DFT results

When monoclinic RbAgFeCl₅ [C2/c, #15] is calculated with r2SCAN+U+rVV10 shifted to the HSE06 gap, the calculated excess of the optical onset over the energy gap is 0.00 eV, the absorption threshold for vertical transitions at α = 10 μm⁻¹ is 1.94 eV, the linear absorption coefficient (direct transitions, 589 nm) is 9.1 per μm and the theoretical maximum power conversion efficiency of a 0.5 μm thick solar cell from direct absorption is 23.7 %. We ran r2SCAN shifted to the HSE06 gap on monoclinic Cs₂RbRuO₄ [C2, #5] and found that its calculated excess of the optical onset over the energy gap is 0.24 eV, its absorption threshold for vertical transitions at α = 10 μm⁻¹ is 2.59 eV, its linear absorption coefficient (direct transitions, 589 nm) is 0.00 per μm and its theoretical maximum power conversion efficiency of a 0.5 μm thick solar cell from direct absorption is 12.9 %. When monoclinic Cu₂ZrSeS₂ [C2/m, #12] is calculated with r2SCAN shifted to the HSE06 gap, the calculated excess of the optical onset over the energy gap is 0.29 eV, the absorption threshold for vertical transitions at α = 10 μm⁻¹ is 2.14 eV, the linear absorption coefficient (direct transitions, 589 nm) is 9.7 per μm and the theoretical maximum power conversion efficiency of a 0.5 μm thick solar cell from direct absorption is 24.0 %. When rhombohedral Pb₂SeI₂ [R-3m, #166] is calculated with r2SCAN+rVV10 shifted to the HSE06 gap, the calculated excess of the optical onset over the energy gap is 0.48 eV, the absorption threshold for vertical transitions at α = 10 μm⁻¹ is 2.75 eV, the linear absorption coefficient (direct transitions, 589 nm) is 0.44 per μm and the theoretical maximum power conversion efficiency of a 0.5 μm thick solar cell from direct absorption is 15.3 %. We ran r2SCAN shifted to the HSE06 gap on Ni2In-type CaH₂ and found that its calculated excess of the optical onset over the energy gap is 1.94 eV, its absorption threshold for vertical transitions at α = 10 μm⁻¹ is 3.53 eV, its linear absorption coefficient (direct transitions, 589 nm) is 0.00 per μm and its theoretical maximum power conversion efficiency of a 0.5 μm thick solar cell from direct absorption is 0.5 %. We ran r2SCAN+U shifted to the HSE06 gap on monoclinic CaBi₂NiO₆ [P2₁/c, #14] and found that its calculated excess of the optical onset over the energy gap is 0.22 eV, its absorption threshold for vertical transitions at α = 10 μm⁻¹ is 2.42 eV, its linear absorption coefficient (direct transitions, 589 nm) is 0.083 per μm and its theoretical maximum power conversion efficiency of a 0.5 μm thick solar cell from direct absorption is 17.0 %. We ran r2SCAN+rVV10 shifted to the HSE06 gap on monoclinic Ag₂In₂SeS₃ [C2, #5] and found that its calculated excess of the optical onset over the energy gap is 0.10 eV, its absorption threshold for vertical transitions at α = 10 μm⁻¹ is 2.72 eV, its linear absorption coefficient (direct transitions, 589 nm) is 6.3 per μm and its theoretical maximum power conversion efficiency of a 0.5 μm thick solar cell from direct absorption is 30.3 %. When trigonal FrRbNaSb [P-3m1, #164] is calculated with r2SCAN+rVV10 shifted to the HSE06 gap, the calculated excess of the optical onset over the energy gap is 0.23 eV, the absorption threshold for vertical transitions at α = 10 μm⁻¹ is 1.85 eV, the linear absorption coefficient (direct transitions, 589 nm) is 25 per μm and the theoretical maximum power conversion efficiency of a 0.5 μm thick solar cell from direct absorption is 21.6 %.